First-principles data

1. InSc₂ [#194], (0001)-oriented surface, a half layer of Sc termination above ScIn: r²SCAN outward displacement of the outermost Sc atoms relative to the slab centre -0.20 Å